1. trigonal ZrVS3Te in P3m1, #156, fixed HfZrS3Te cell: r²SCAN+D3(BJ) lowest optical-branch frequency at the BZ center (negative for an imaginary mode) 19.82 1/cm
2. monoclinic Pb10O13B3I3 in Cc, #9: r²SCAN density of states effective mass for electrons 0.49 m₀, effective density of states in the conduction band at room temperature 8.7e+18 cm^-3, energy difference between the first and second conduction bands 0.37 eV, hole effective mass m_h* 7.1 m₀, m_dh* 7.9 m₀, effective valence band density of states (300 K) 5.6e+20 cm^-3
3. orthorhombic MnIr5V2 in Amm2, #38: BEEF-vdW total magnetic moment per atom 0.23 μ_B/atom
4. tetragonal Ir9FeZr2 in P4/mmm, #123: r²SCAN + spin-orbit coupling magneto-crystalline anisotropy energy density K_MCA -3.25 MJ/m³, E_MAE -3.6 meV per magnetic atom, spin-only magnetisation 0.20 T
5. SiO2 (100) [P41212]/cubic Sc2O3 (110) interface: r²SCAN+rVV10 shortest nearest-neighbour distance across the interface 1.63 Å
6. orthorhombic In2IrBa in Cmcm, #63: r²SCAN electron–phonon coupling constant λ 0.42, relative contribution of the three lowest phonon branches to λ 27 %, T_c 0.23 K, anisotropic T_c 0.28 K, critical temperature T_c estimated with McMillan's equation 0.27 K, Allen-Dynes superconducting critical temperature 0.28 K
7. hexagonal AlGaCr4C2 in P-6m2, #187: r²SCAN average net Bader charge per Cr atom 0.78 e, average net Bader charge per Ga atom -0.37 e, average net Bader charge per Al atom 0.31 e, average net Bader charge per C atom -1.53 e
8. Ca2Ti2SnO8 in C2/m, -3% uniaxial strain along [001]: DD-RSH-CAM calculated direct gap E_g,dir 6.655 eV
9. cubic GaZnCoIr in F-43m, #216: HSE06 lowest optical-branch frequency at the BZ center (negative for an imaginary mode) 190.6 1/cm
10. InSe (0001) [P-6m2]/monoclinic ZnWO4 (010) interface: r²SCAN+rVV10 ideal work of separation 0.318 J/m², shortest nearest-neighbour distance across the interface 3.12 Å, dipole-induced potential shift at the interface -0.0785 eV
11. rhombohedral ZnPdF6 (0001)/trigonal ZrS2 (0001) interface: r²SCAN+rVV10 ideal work of separation 0.293 J/m², shortest nearest-neighbour distance across the interface 2.88 Å, dipole-induced potential shift at the interface 1.56 eV
12. monoclinic GeSb4S7 in P21/m, #11, S_{i}, in the growth environment that most promotes this defect: r²SCAN+rVV10 with HSE06 band edges (remark: further charges may be stable) ΔH_f (E_F = E_VBM + E_g/2) 1.52 eV
13. tetragonal NiNbGe2 in P4/nmm, #129: r²SCAN Ni quadrupolar coupling constant C_Q (absolute value) 6.99 MHz, highest NQR transition frequency for Ni 3.50 MHz
14. monoclinic AlKF4 in P21/m, #11, 300 K: r²SCAN median speed of heat-carrying phonons along the highest-κ direction 2.7 km s⁻¹, κ-weighted median phonon lifetime for transport along the most conductive direction 1.1 ps
15. rhombohedral C27H34N6RuSi3 in R3, #146: r²SCAN+rVV10 shifted to the HSE06 gap n_⊥c (λ = 589 nm) 1.84, index of refraction for c-polarized light (589 nm) 1.86
16. Ba5Os3O15Cl in P63cm: r²SCAN and HSE06 (remark: signs depend on the cell's orientation) piezoelectric coefficient e15 -0.19 C m⁻², piezoelectric coefficient e31 0.05 C m⁻², piezoelectric coefficient e33 -0.23 C m⁻²